Simulation summary

* Tl5SbO5 (Cmc21, no. 36): DFT-r2SCAN total spin moment per formula unit 0.00 μB
* SrS2O6 (P21/c, no. 14): DFT-r2SCAN total spin moment per formula unit 0.00 μB
* ZrPdBi (F-43m, no. 216): DFT-PBEsol total spin moment per formula unit 0.00 μB
* ScTiO3 (R-3c): DFT-PBE (remark: another spin order may be lower) total spin moment per formula unit 1.00 μB